Computed values

crystal, symmetry, case, method, remark, result, expt.
Ni3B2, P4/mbm, external pressure of 6 GPa, GGA-PBEsol, -, unit-cell parameter a 5.335 Å; lattice parameter c 2.842 Å; crystal density 8.117 g/cm³; average nearest-neighbor distance ⟨d_NN⟩ 2.010 Å; average distance from the Ni site to the atoms in its nearest-neighbour shell 2.118 Å, Ni3B2 (phase not stated) at ambient pressure: density = 7.5 g/cm³ (pycnometric)
SrMg2MoN4, Pmn21, at 600 K, r²SCAN, -, lattice thermal conductivity (κ_l) along [100] 5.4 W/m-K; κ_ph ∥ b 2.9 W/m-K; LTC along the c-axis 3.8 W/m-K, -
Bi2Sr2O7, Imma, -, LDA, doubtful: the gap is so narrow that the bands may be inverted, average electron effective mass 0.23 m_e, -
TbLaTl2Se4, P2/m, -, r2SCAN+rVV10 shifted to the HSE06 gap, -, n(0) 2.71; high-frequency relative permittivity 7.35; refractive index n (λ = 589 nm) 2.97; long-wavelength Δn 0.050; optical anisotropy Δn (589 nm) 0.066; direct absorption edge (α = 1 μm⁻¹) 2.75 eV, -
C6H24Ba2N2NiO24, P-1, -, r2SCAN+U+rVV10, -, per-atom electron population of the occupied O(2p) states 4.8; centre of gravity of the occupied O 2p states with respect to the top of the valence band -3.73 eV; per-atom electron population of the occupied N(2p) states 1.8; centre of gravity of the occupied N 2p states with respect to the top of the valence band -8.21 eV; per-atom electron population of the occupied H(1s) states 0.4; centre of gravity of the occupied H 1s states with respect to the top of the valence band -6.69 eV, -
Ga8Si, C2/m, -, r²SCAN, -, volume per atom 19.6 Å³ per atom, -
In5Ru6Mo, Cmmm, -, r²SCAN, -, volume per atom 16.1 Å³ per atom, -
Ge3Te2Se, P3m1, calculated at 600 K, r2SCAN+rVV10, -, phononic part of the thermal conductivity 1.1 W/m-K; phonon thermal conductivity of the isotopically pure crystal 1.1 W/m-K; phonon thermal conductivity κ_ph in grains of size 100 nm 0.98 W/m-K; lattice thermal diffusivity (D_lat) 0.66 mm²/s; ρc_v 1.61 MJ/(m³ K); heat-capacity-weighted anharmonic linewidth (% of frequency) 6.7, -